strontium lead sulfide (Sr3PbS4) [Pmmm] was studied in r2SCAN+rVV10 shifted to the HSE06 gap, where its optical absorption edge at 1 μm⁻¹ (direct transitions only) equals 2.98 eV, its theoretical absorption onset relative to the band gap equals 0.18 eV, its optical absorption edge at 10 μm⁻¹ (direct transitions only) equals 3.02 eV, its direct-transition absorption coefficient α(589 nm) equals 0.00 per μm and its theoretical maximum power conversion efficiency of a 0.5 μm thick solar cell from direct absorption equals 4.6 %.
Within r2SCAN meta-GGA, Sr2CuAu6Sn intermetallic [C2/m] is found to have a N(EF) including spin-orbit coupling of 0.35 per eV per atom.
Within r2SCAN+rVV10, cesium thallium iodide (CsTlI4) [P21/c] is found to have a me* (DOS) of 0.85 m₀, a conduction-band effective DOS at 300 K of 2e+19 per cm³, an energy separation to the next conduction band of 0.00 eV, a mh* of 1.4 m₀, a hole DOS mass mdh of 3.9 m₀ and an effective density of states in the valence band at 300 K of 2e+20 per cm³.
BaAg2GeSi [Fmm2] was studied in r2SCAN+rVV10, where its mean atomic volume equals 22.0 Å^3/atom.
Within r2SCAN meta-GGA, lead cadmium tin sulfide (PbCdSnS3) [P3m1] (-1.5% equibiaxial strain in (0001)) is found to have a lowest optical phonon frequency at Γ (imaginary shown as negative) of 49.28 cm⁻¹.
Within r2SCAN meta-GGA, YRuAl [Pnma] is found to have an elastic stiffness C44 of 52.4 GPa, an elastic stiffness C55 of 39.8 GPa and an elastic stiffness C66 of 32.5 GPa.
Within r2SCAN with HSE06 band edges, GaP(001) contacted by Sc3RuC4 (remark: this method failed its lab check) is found to have a ΦBn of 0.85 eV and a ΦBp of 1.38 eV.
Within DFT (PBEsol), iron rhodium cobalt silicide (FeRhCoSi) [F-43m] (+2% strain along the [001] axis, no transverse cell relaxation) is found to have a net magnetic moment μ of 1.20 μB/atom.